Simulation summary

Crystal	Symmetry	Method	Result
Gd₄TiO₄Se₄	C2/m	r2SCAN meta-GGA	mean-field transition temperature T_MF 11 K; paramagnetic Curie temperature θ_p -19 K
CrSnO4	I-4m2	r2SCAN meta-GGA	mean-field transition temperature T_MF 646 K; paramagnetic Curie temperature θ_p 643 K
Ti4Zn3In	P4/mmm	r2SCAN meta-GGA	mean-field transition temperature T_MF 384 K; magnon energy bandwidth 484 meV
Sr₂CoCuN	P4/mmm	r2SCAN meta-GGA	mean-field transition temperature T_MF 789 K; paramagnetic Curie temperature θ_p -660 K
Ba₂CaF₈	C2/m	r2SCAN meta-GGA	mean-field transition temperature T_MF 844 K; paramagnetic Curie temperature θ_p 755 K; magnon energy bandwidth 2520 meV
CaMg₁₄VO₁₆	P4/mmm	r2SCAN meta-GGA	mean-field transition temperature T_MF 171 K; paramagnetic Curie temperature θ_p -169 K; magnon energy bandwidth 30 meV; max. magnon speed 19 km s⁻¹; lowest spin-wave speed c_min 0.14 km s⁻¹
Ti3Te4	C2/m	r2SCAN meta-GGA	mean-field transition temperature T_MF 265 K; paramagnetic Curie temperature θ_p 167 K
KMnP	P4/nmm	r2SCAN meta-GGA	mean-field transition temperature T_MF 1230 K; paramagnetic Curie temperature θ_p -2430 K; magnon energy bandwidth 142 meV; lowest spin-wave speed c_min 9.3 km s⁻¹